Calculated properties

formula, space group, system, functional, remark, result
MgAg₂SiS₄(100) surface, #121, 11.0 Å film, MACE-MPA-0+D3(BJ) (machine-learned potential), -, surface formation energy 0.9 J/m^2
TaSiAs, #129, -, r2SCAN, -, ρλ figure of merit along the worst transport axis 32.8 ×10⁻¹⁶ Ω m²
2H-WS2, P63/mmc, Mo on W's site next to a vacancy of W, r2SCAN, Mo_W–v_W(-3) may not be converged; v_W(-3) may not be converged, "pairing energy ((Mo_{W}-V_{W})⁻³ from Mo_{W}⁰ + V_{W}⁻³, energy released on pairing) 0.03 eV"
Mg2Pd6Te, P-62m, -, r2SCAN, -, Pd-4d N(EF) per eV per Pd atom 0.21; Te-5s N(EF) per eV per Te atom 0.058; Te-5p N(EF) per eV per Te atom 0.33
BeInVF₆, #1, -, r²SCAN+U+rVV10, -, number of electrons in occupied 2p states per F atom 5.6; barycentre of the filled part of the F 2p band referenced to the valence band edge Ev -5.09 eV
CaPbO₃ (calcium metaplumbate), #62, -, r2SCAN, -, elastic shear modulus 58 GPa; modulus of elasticity in tension 151 GPa
SrCaBi₃, #15, -, r2SCAN, -, formation energy -0.8 eV atom⁻¹
CoMn₂TiO₆, #146, at 300 K, r²SCAN+U, -, frequency at which the normalised accumulated lattice thermal conductivity reaches 50% 78 cm^-1; frequency at which the normalised accumulated lattice thermal conductivity reaches 90% 192 cm^-1
Ag₂Cd₃P₁₀, #160, "Si incorporated on the P sublattice (Si_{P}), site 3a at 0 0 0.53", r²SCAN with HSE06 band edges, -, no. of unpaired electrons for defect charge 0 1; no. of unpaired electrons for defect charge -1 0.00
zircon-type terbium(III) phosphate, -, -, vdW-DF3-opt2, 4f levels left out, calculated energy gap 6.0 eV
MgAsS₃, #12, at 300 K, r²SCAN+rVV10, -, 50% thermal conductivity accumulation frequency at 100 nm grain size 65 cm^-1; 90% thermal conductivity accumulation frequency at 100 nm grain size 161 cm^-1
CuIn₂, #225, -, r2SCAN, -, Cu-3d N(EF) per eV per Cu atom 0.079; In-5s N(EF) per eV per In atom 0.090; In-5p N(EF) per eV per In atom 0.31
Mg₂FePd₉, #123, "neutral vacancy on the Fe sublattice (V_{Fe}), 48-atom cell, from the pure elements", r2SCAN, -, ΔEf 1.8 eV
ordered Mg₀.₂₅Cd₀.₇₅Te, #121, "antisite Cd on the Mg sublattice (Cd_{Mg}), in the growth that favours it most", r²SCAN+rVV10 with HSE06 band edges, -, defect formation enthalpy with the Fermi energy at midgap 0.00 eV
"Pmc21 InGaN2(100) [wurtzite (11-20)] on Amm2 BaTiO3(010), fit 3", -, -, r²SCAN+rVV10 with HSE06 band edges, -, valence band offset Ev(InGaN₂) − Ev(BaTiO₃) 1.86 eV; conduction band offset Ec(InGaN₂) − Ec(BaTiO₃) -0.0563 eV
Sr₂Cu₂TeO₆Br₂, #14, at 600 K, r2SCAN, -, 50% thermal conductivity accumulation frequency at 100 nm grain size 65 cm^-1; 90% thermal conductivity accumulation frequency at 100 nm grain size 280 cm^-1
BaSb5O8, P4/m, -, r2SCAN, -, density ρ 6.108 g/cc; mean NN distance 2.139 angstrom; a-axis length 7.405 angstrom; c 4.333 angstrom; mean radius of the first coordination shell around the antimony site 2.348 angstrom
palmierite-type strontium orthovanadate, -, holes, HSE06 + SOC, -, thermopower S with 1e+18 carriers/cm³ at 300 K 747 uV/K; thermopower S with 1e+19 carriers/cm³ at 300 K 549 uV/K; thermopower S with 1e+20 carriers/cm³ at 300 K 352 uV/K; thermopower S with 1e+21 carriers/cm³ at 300 K 167 uV/K
LaPaC₂(101̄4) surface, #166, -, r2SCAN, -, surface formation energy 0.8 J/m^2
RuAl(110) on Sn-ended CaSnO3(010) (orthorhombic perovskite structure), -, -, r²SCAN+rVV10 with HSE06 band edges, the interface didn't stay intact, electron barrier height 1.29 eV
C10H18O4Pb, P-1, -, r²SCAN+rVV10, -, hull distance 60 meV/atom; E_coh 4.48 eV atom⁻¹; density ρ 2.35 g/cc; E_form (SOC) -0.419 eV atom⁻¹
CsNaZrSe3, Cmcm, -, r²SCAN+rVV10, -, energy separation ΔE to the next valence band 0.08 eV
orthorhombic W₂C(010) with a cubic Nb₃Au(110) overlayer, -, -, r²SCAN+rVV10, -, ideal work of separation (W_sep) 5.70 J/m^2; closest atomic contact across the interface 2.16 angstrom; contact potential -0.45 eV
MgHfN₂, #141, -, r2SCAN, -, average volume per atom 11 Å³ per atom